Simulation summary

Calculations on orthorhombic Sc2IrAuGa4 (space group Amm2) with r²SCAN yield an energy above hull of 20 meV/atom, a cohesive energy of 4.48 eV/atom, a states at Fermi level of 0.36 per eV per atom, an unenhanced Sommerfeld coefficient of 6.72 mJ/(mol K²), a density of 9.21 g/cm³ and a formation energy with spin-orbit coupling of -0.741 eV/atom.